DFT results

1. LiCr4N5 (I4/m), (101) surface: r²SCAN γ$_{surf}$ 1.69 J/m^2
2. TiAl5 (C2/m), (010) surface, 17.1 Å film: MACE-MPA-0 (machine-learned potential) γ$_{surf}$ 1.00 J/m^2
3. Cs$_{2}$PdBi$_{2}$(010) (Cmcm), 7.6 Å thick film: PET-OMat-S (machine-learned potential) γ$_{surf}$ 0.09 J/m^2
4. Cr$_{5}$C$_{4}$N(071) (Amm2), ISPIN = 1: GGA-PBEsol γ$_{surf}$ 3.95 J/m^2
5. SnH$_{6}$S$_{2}$Cl$_{6}$(110) (P2$_{1}$3), alt. termination: r²SCAN+rVV10 γ$_{surf}$ 0.24 J/m^2
6. Ti4MnRu3 (P4/mmm), (113) surface: r²SCAN γ$_{surf}$ 2.78 J/m^2
7. Zr$_{2}$O(2$\bar{1}$$\bar{1}$1) (P$\bar{3}$1m): r²SCAN γ$_{surf}$ 1.84 J/m^2
8. ZrSnTe(001) (P4/nmm): r²SCAN+rVV10 γ$_{surf}$ 0.56 J/m^2
9. Gd$_{4}$Si$_{3}$S$_{12}$(11$\bar{2}$) (P2$_{1}$/c): r²SCAN (remark: perhaps lowered by a distortion) γ$_{surf}$ 0.50 J/m^2
10. Zr$_{2}$Ni$_{2}$Cu(001) (Immm), ISPIN = 1: r²SCAN γ$_{surf}$ 2.08 J/m^2
11. Si$_{7}$C(210) (P$\bar{4}$3m): r²SCAN γ$_{surf}$ 1.33 J/m^2
12. Rb2MgH4 (Pnma), (001) surface: r²SCAN γ$_{surf}$ 0.19 J/m^2